## Tm2O2Se (space group #164)
PBEsol+SOC results
total magnetic moment per atom: 0.7 μB per atom